According to r2SCAN+rVV10, V$_{6}$Si$_{5}$(010) grown on Ti$_{5}$Te$_{4}$(110) has a work of separation of 1.48 J/m², a shortest distance across of 2.61 Å and a contact potential of 0.48 eV.
At the rev-vdW-DF2 level, trigonal tellurium (space group P3$_{1}$21, No. 152) (without spin polarization) shows a formation energy of 0.00 eV/atom. Measurements on Te (amorphous) find a formation enthalpy of 2.7 kcal/mol (298 K, amorphous precipitate).
According to TASK, C$_{6}$H$_{12}$Se$_{2}$ (space group P$\bar{1}$, No. 2) (at a pressure of 2 GPa) has a mean electron effective mass of 2.64 m_e.
At the r2SCAN+rVV10 level, a-HfSiAlO$_{x}$ (Hf:Si:Al = 54:36:10) (remark: a learned potential made the glass; this method failed its lab check; its conductivities tend to be low) shows a Allen-Feldman thermal conductivity (600 K) of 0.813 W/(m K).